## monoclinic CuBi₂O₆ (C2)
r²SCAN results
unit cell volume (Z = 2): 232.1 Å³
volume per atom: 12.90 Å³

## RbKLiAlF6 (Pnma)
r²SCAN results
unit cell volume: 504.8 Å³
number of formula units Z: 4
volume per atom: 12.62 Å³

## K2NaVCl6 (Fm-3m)
r²SCAN+U+rVV10 results
unit cell volume (Z = 4): 1010 Å³
volume per atom: 25.25 Å³

## triclinic LiY₇Cu₁₆O₃₂ (P1)
HSE06 results
unit cell volume: 597.5 Å³
number of atoms in the cell: 56

## tetragonal Rh₃Cu₂Al₄ (I4/mmm)
revTPSS results
unit cell volume (18 atoms): 230.8 Å³

## trigonal V₂PdAuS₄ (P312)
r²SCAN results
unit cell volume (24 atoms): 392.4 Å³

## monoclinic FeCoP₆ (C2/m)
r²SCAN results
unit cell volume (32 atoms): 462.4 Å³
volume per atom: 14.45 Å³

## Nb4W (P-1)
HSE06 results
unit cell volume: 86.76 Å³
number of atoms in the cell: 5
volume per atom: 17.35 Å³